Computed values

Pd4 Sn4 Y3 [#71]
functional: r²SCAN
volume-specific absorption cross-section σ<sub>abs</sub>/V of a small sphere in H₂O (400–700 nm): 15 μm²/μm³
volume-specific absorption cross-section σ<sub>abs</sub>/V of a small sphere in H₂O (700–1350 nm): 6.6 μm²/μm³

MgPd5Ga2 [I4/mmm]
functional: r²SCAN
volume-specific absorption cross-section σ<sub>abs</sub>/V of a small sphere in H₂O (400–700 nm): 17 μm²/μm³
volume-specific absorption cross-section σ<sub>abs</sub>/V of a small sphere in H₂O (700–1350 nm): 3.1 μm²/μm³

Pt1 Sc3 [#62]
functional: r²SCAN
volume-specific absorption cross-section σ<sub>abs</sub>/V of a small sphere in H₂O (400–700 nm): 20 μm²/μm³
volume-specific absorption cross-section σ<sub>abs</sub>/V of a small sphere in H₂O (700–1350 nm): 5.2 μm²/μm³

Ag1 Ba1 [#221]
functional: r²SCAN
volume-specific absorption cross-section σ<sub>abs</sub>/V of a small sphere in H₂O (400–700 nm): 18 μm²/μm³
volume-specific absorption cross-section σ<sub>abs</sub>/V of a small sphere in H₂O (700–1350 nm): 19 μm²/μm³

P1 S2 Te3 Y6 [#12]
functional: r²SCAN+rVV10
volume-specific absorption cross-section σ<sub>abs</sub>/V of a small sphere in H₂O (400–700 nm): 22 μm²/μm³
volume-specific absorption cross-section σ<sub>abs</sub>/V of a small sphere in H₂O (700–1350 nm): 11 μm²/μm³

LiSr2Ge3 [Fmmm]
functional: r²SCAN
volume-specific absorption cross-section σ<sub>abs</sub>/V of a small sphere in H₂O (400–700 nm): 11 μm²/μm³
volume-specific absorption cross-section σ<sub>abs</sub>/V of a small sphere in H₂O (700–1350 nm): 5.0 μm²/μm³

Ag6 La1 Sr2 [#191]
functional: r²SCAN
volume-specific absorption cross-section σ<sub>abs</sub>/V of a small sphere in H₂O (400–700 nm): 34 μm²/μm³
volume-specific absorption cross-section σ<sub>abs</sub>/V of a small sphere in H₂O (700–1350 nm): 6.8 μm²/μm³

Ge4 Hf1 Y1 [#38]
functional: r²SCAN
volume-specific absorption cross-section σ<sub>abs</sub>/V of a small sphere in H₂O (400–700 nm): 13 μm²/μm³
volume-specific absorption cross-section σ<sub>abs</sub>/V of a small sphere in H₂O (700–1350 nm): 4.1 μm²/μm³

LaCoAl [C2/m]
functional: r²SCAN
volume-specific absorption cross-section σ<sub>abs</sub>/V of a small sphere in H₂O (400–700 nm): 13 μm²/μm³
volume-specific absorption cross-section σ<sub>abs</sub>/V of a small sphere in H₂O (700–1350 nm): 5.5 μm²/μm³

Bi2 Pt2 Te1 [#11]
functional: r²SCAN+rVV10
volume-specific absorption cross-section σ<sub>abs</sub>/V of a small sphere in H₂O (400–700 nm): 14 μm²/μm³
volume-specific absorption cross-section σ<sub>abs</sub>/V of a small sphere in H₂O (700–1350 nm): 4.6 μm²/μm³

Ag1 Sc1 Sn1 [#216]
functional: r²SCAN
volume-specific absorption cross-section σ<sub>abs</sub>/V of a small sphere in H₂O (400–700 nm): 11 μm²/μm³
volume-specific absorption cross-section σ<sub>abs</sub>/V of a small sphere in H₂O (700–1350 nm): 2.6 μm²/μm³

Cu<sub>3</sub>Ge (tricopper germanide) [#221]
functional: r²SCAN
volume-specific absorption cross-section σ<sub>abs</sub>/V of a small sphere in H₂O (400–700 nm): 27 μm²/μm³
volume-specific absorption cross-section σ<sub>abs</sub>/V of a small sphere in H₂O (700–1350 nm): 1.6 μm²/μm³